DFT results

- Ag₂BiZnF₈ (P2/m): r²SCAN onset of opposite-spin states below the top of the valence band 0.43 eV, E_CBM(opposite spin) − E_CBM 3.17 eV
- EuGeS₃ (P-1): r2SCAN+rVV10 onset of opposite-spin states below the top of the valence band 2.38 eV, E_CBM(opposite spin) − E_CBM 0.08 eV
- GdMg₂MnH₈ (P-3m1): r²SCAN onset of opposite-spin states below the top of the valence band 0.10 eV, E_CBM(opposite spin) − E_CBM 0.55 eV
- Pa₂I₈Cl (C2/m): r2SCAN+rVV10 onset of opposite-spin states below the top of the valence band 0.99 eV, E_CBM(opposite spin) − E_CBM 0.58 eV